Calculations on Fe3RhNi8 in C2/m with MACE-MPA-0 (machine-learned potential) (remark: without LO-TO splitting) yield an ω_max(Γ) of 281 cm^-1.
Calculations on Dy5Ni2Sb in I4/mcm with DFT (r2SCAN) yield a Fermi-level density of states g(EF) in the presence of SOC of 0.77 per eV per atom.